Calculated properties

Calculations on BaFe2C2 (I4/mmm) with SOGGA yield an average volume per atom of 13.3 Å^3/atom.